First-principles data

AgAuSe2 [C2/m] by r²SCAN => 11 component of the elastic stiffness tensor in Voigt notation 38.8 GPa, 12 component of the elastic stiffness tensor in Voigt notation 16.8 GPa, 13 component of the elastic stiffness tensor in Voigt notation 22.4 GPa, 22 component of the elastic stiffness tensor in Voigt notation 118 GPa, 23 component of the elastic stiffness tensor in Voigt notation 41.6 GPa, 33 component of the elastic stiffness tensor in Voigt notation 55.4 GPa
Ce2Ge3O9 [P-1] by r2SCAN+U => 24 component of the elastic stiffness tensor in Voigt notation -24.4 GPa, 25 component of the elastic stiffness tensor in Voigt notation 9.7 GPa, 26 component of the elastic stiffness tensor in Voigt notation 5.1 GPa, 34 component of the elastic stiffness tensor in Voigt notation -19.8 GPa, 35 component of the elastic stiffness tensor in Voigt notation -0.4 GPa, 36 component of the elastic stiffness tensor in Voigt notation -0.5 GPa
Y2Ga3Si2 [C2/m] by r²SCAN => 11 component of the elastic stiffness tensor in Voigt notation 176 GPa, 12 component of the elastic stiffness tensor in Voigt notation 46.3 GPa, 13 component of the elastic stiffness tensor in Voigt notation 30.7 GPa, 22 component of the elastic stiffness tensor in Voigt notation 150 GPa, 23 component of the elastic stiffness tensor in Voigt notation 60.1 GPa, 33 component of the elastic stiffness tensor in Voigt notation 141 GPa
Mg8RhZn2 [C2/m] by r²SCAN => 44 component of the elastic stiffness tensor in Voigt notation 39.8 GPa, 55 component of the elastic stiffness tensor in Voigt notation 18.6 GPa, 66 component of the elastic stiffness tensor in Voigt notation 24.3 GPa, 15 component of the elastic stiffness tensor in Voigt notation -7.2 GPa, 25 component of the elastic stiffness tensor in Voigt notation 0.0 GPa, 35 component of the elastic stiffness tensor in Voigt notation 8.8 GPa